AgAu2Pb (space group No. 36), (100) in-plane biaxial strain of -2.25%; r²SCAN; calculated bandgap energy: 0.00 eV
GaAlP2 (space group R-3m), +1% biaxial strain in the (0001) plane; GFN1-xTB (tight binding) (remark: without LO-TO splitting); highest-frequency Γ mode without LO–TO splitting: 427 cm⁻¹
SrAg3Ga2 (space group No. 191); GGA-PBEsol; volume: 20.2 Å^3/atom
CuSbS3 (space group No. 148), N(S) defect; HSE; transition level ε(1−/0) measured from the VBM: 0.26 eV; transition level ε(1−/0) measured down from the CBM: 0.61 eV
ZnAlB (space group No. 156); r²SCAN; dNN(B–B): 1.74 Å; Al–B nearest-neighbor distance: 2.07 Å; dNN(Zn–Zn): 2.62 Å
low-temperature orthorhombic La2NiO4; r²SCAN+U; minimum optical phonon frequency at q = 0: 65 cm⁻¹
LiVO2(TeO3) (space group No. 19), N(O) defect, Wyck. 4a, frac. coords. 0.18 0.68 0.08, most defect-favoring growth limit; r²SCAN with HSE06 band edges; formation energy at the VBM for charge state -1: 5.25 eV
BaMgSn (space group No. 62); r²SCAN; energy above hull (E_hull): 27 meV/atom; crystal binding energy relative to isolated atoms: 3.01 eV/atom; density ρ: 4.77 g/cc; DFT+SOC formation energy: -0.674 eV/atom
tetragonal Bi2O2Se(112)/tetragonal AlGaAs2(100) [zincblende (110)] junction, coincidence cell 2; r²SCAN+rVV10; W_sep: 0.994 J/m²; closest atomic contact across the interface: 1.75 Å; interface dipole: -1.11 eV
TaNbGe (space group No. 69), -2% strain applied along the [001] axis; r²SCAN; lowest Γ-point phonon frequency excluding acoustic modes (imaginary reported as negative): 63.41 cm⁻¹
In0.8Hf0.2O1.6 gate dielectric on 4H-SiC; dielectric-dependent PBE0 (remark: a learned potential made the glass); calculated insulator bandgap Eg: 3.188 eV
La2Au6Al (space group No. 164), -1.6% strain applied along the [0001] axis; r²SCAN+rVV10+SOC; density of states within about 0.2 eV of the Fermi energy: 0.404 states/eV per atom